{"compound": "KCd2Hg2P3", "space_group": "R-3m", "method": "DFT (r2SCAN)", "cell volume V (hexagonal axes) [Å³]": 599.9, "number of formula units Z": 3}
{"compound": "cuprous aluminate (CuAlO2)", "space_group": "P3m1", "method": "DFT-PBEsol", "cell volume V (4 atoms) [Å³]": 43.69}
{"compound": "SrIr5", "space_group": "P6/mmm", "method": "DFT-PBEsol", "cell volume V [Å³]": 105.0, "number of atoms in the cell": 6}
{"compound": "KCuS", "space_group": "Cmcm", "method": "HSE03", "unit cell volume [Å³]": 387.4, "number of atoms in the cell": 12, "volume per atom [Å³]": 32.28}
{"compound": "InGaSe2", "space_group": "R3m", "method": "PBE+D3(BJ)", "cell volume V (hexagonal axes) [Å³]": 321.7, "number of formula units Z": 3}
{"compound": "MgCdSe2", "space_group": "I-42d", "method": "PET-OMAD-S (machine-learned potential)", "unit cell volume (16 atoms) [Å³]": 434.0}
{"compound": "In2AlBP4", "space_group": "Cm", "method": "DFT-PBEsol", "unit cell volume [Å³]": 322.2, "number of atoms in the cell": 16}
{"compound": "Ge2N", "space_group": "Cc", "method": "DFT (r2SCAN)", "unit cell volume [Å³]": 2107, "number of formula units Z": 40}
{"compound": "gold (Au)", "space_group": "Fm-3m", "method": "DFT (r2SCAN)", "unit cell volume (4 atoms) [Å³]": 70.15}
{"compound": "SnSiO4", "space_group": "R-3m", "method": "DFT-PBE", "unit cell volume (hexagonal axes) [Å³]": 821.2, "number of atoms in the cell": 36}
{"compound": "CsNaMg2Bi2", "space_group": "P4mm", "method": "DFT (r2SCAN)", "unit cell volume [Å³]": 218.6, "number of atoms in the cell": 6, "volume per atom [Å³]": 36.43}
{"compound": "Co4PtNi", "space_group": "P6/mmm", "method": "DFT (LDA)", "volume of the conventional unit cell (6 atoms) [Å³]": 66.48}